Computed values

## Pb15TiO17 (space group Pmm2, no. 25)
r2SCAN+rVV10 results
first-neighbor distance r(Ti–O): 1.73 Å
first-neighbor distance r(Pb–O): 2.29 Å

## Tl4GeSe4 (space group C2/c, no. 15)
r2SCAN+rVV10 results
⟨q_Bader⟩(Tl): 0.52 e
⟨q_Bader⟩(Ge): 1.01 e
⟨q_Bader⟩(Se): -0.77 e

## Cs2ZnSnCl6 (space group Fm-3m, no. 225)
PET-MAD-S 1.6 (machine-learned potential) results
minimum optical phonon frequency ω_min at the Γ point (imaginary modes negative): 32.15 cm^-1

## Rb2AgCoCl6 (space group P-3m1, no. 164), (10-10) surface plane, 17.8 Å thick film
r2SCAN meta-GGA results
E_vac − E_VBM: 5.16 eV

## SnTe0.9S0.1 (space group Pnma, no. 62), random mixed crystal
r2SCAN+rVV10 results
ΔH_mix: 8.9 meV/atom
solid-solution interaction parameter W: 0.198 eV per shared site
ρ_calc: 6.22 g/cc
unit-cell volume increase over the Vegard value: 0.7 %

## MgHf2Co2Ir2Al (space group P-4m2, no. 115), 193Ir Mössbauer parameters
r2SCAN meta-GGA results
Ir Mössbauer shift δ (w.r.t. Ir metal): 1.35 mm/s

## Sr2Zn4AlSi3 (space group P-4m2)
r2SCAN meta-GGA results
interband imaginary permittivity ε″ at 3 eV: 22
interband imaginary permittivity ε″ at 5 eV: 6.7

## TlPrIn2I6 (space group R3, no. 146)
r2SCAN+rVV10 results
volume: 45.7 A^3/atom